Calculated properties

hexagonal La3In3AlGe2 (P-62m, hexagonal) by r2SCAN meta-GGA -> cell volume V (9 atoms) 229.3 Å³